Calculated properties

compound, symmetry, method, result
cubic Fe4AlGeO8, "F-43m, #216", DFT-PBEsol, volume of the conventional unit cell 571.7 Å³; number of atoms in the cell 56; volume per atom 10.21 Å³
orthorhombic AlCrVTe4, "Pmc21, #26", DFT-r2SCAN, cell volume V (Z = 2) 394.1 Å³; volume per atom 28.15 Å³
L12 NbCo3, -, DFT-r2SCAN, volume of the conventional unit cell 46.71 Å³; number of atoms in the cell 4
hexagonal SrPdO3, "P63/mmc, #194", BEEF-vdW, unit cell volume 142.5 Å³; number of formula units Z 2
orthorhombic Sc5Al2Bi2, "Cmce, #64", DFT-r2SCAN, cell volume V 851.4 Å³; number of atoms in the cell 36
tetragonal KTlInAlTe4, "P4/nbm, #125", r2SCAN+rVV10, unit cell volume (16 atoms) 518.6 Å³
tetragonal TlBiO2, "I-4, #82", r2SCAN+rVV10, conventional cell volume (Z = 8) 733.1 Å³
cubic Rb2SCl6, "Fm-3m, #225", PET-MAD-S 1.6 (machine-learned potential), volume of the unit cell (36 atoms) 984.3 Å³
trigonal Mg6ZrS8, "P-3m1, #164", DFT-HSE06, cell volume (Z = 1) 282.4 Å³
triclinic Ga3As3Te4Se2, "P-1, #2", DFT (LDA), unit-cell volume (12 atoms) 282.8 Å³
monoclinic SnO2, "C2, #5", PET-OMAD-S (machine-learned potential), volume of the unit cell 639.8 Å³; number of atoms in the cell 24
TlPbI2Br, P4/mmm, BLYP, volume of the conventional unit cell 260.8 Å³; number of atoms in the cell 5